{"compound": "rhombohedral TlCu2AsBr6", "space_group": "R-3, #148", "method": "r2SCAN+rVV10", "volume of the unit cell (hexagonal axes, 30 atoms) [Å³]": 894.3, "volume per atom [Å³]": 29.81}
{"compound": "tetragonal stannous fluoride (SnF2)", "space_group": "P4_12_12, #92", "method": "HSE06", "volume of the unit cell [Å³]": 243.2, "number of formula units Z": 4, "volume per atom [Å³]": 20.27}
{"compound": "cubic copper (Cu)", "space_group": "Fm-3m, #225", "method": "PET-OMat-S (machine-learned potential)", "volume of the unit cell [Å³]": 47.13, "number of atoms in the cell": 4}
{"compound": "InSc3O6", "space_group": "Cm", "method": "r2SCAN", "volume of the unit cell [Å³]": 248.6, "number of atoms in the cell": 20}
{"compound": "Ag3O2", "space_group": "R-3m", "method": "AM05", "volume of the unit cell (hexagonal axes) [Å³]": 232.7, "number of atoms in the cell": 15, "volume per atom [Å³]": 15.51}
{"compound": "orthorhombic Rb2PtSe2", "space_group": "Immm, #71", "method": "vdW-DF-cx", "volume of the unit cell [Å³]": 286.3, "number of formula units Z": 2}
{"compound": "trigonal MgCo2Zn3Si2", "space_group": "P3m1, #156", "method": "PBEsol", "volume of the unit cell [Å³]": 107.0, "number of formula units Z": 1}
{"compound": "tetragonal Rb2MoBr5I", "space_group": "I4mm, #107", "method": "r2SCAN", "volume of the unit cell [Å³]": 628.8, "number of formula units Z": 2, "volume per atom [Å³]": 34.93}